Computed values

half-Heusler LiZnP was studied in r²SCAN, on the structure from HSE06, where its r2SCAN electronic dielectric constant ε∞ equals 8.81.